First-principles data

tetragonal BeWO4 (beryllium tungstate) in I4_1/amd, no. 141 was studied in r²SCAN, where its modulus of rigidity equals 154 GPa and its tensile modulus equals 392 GPa.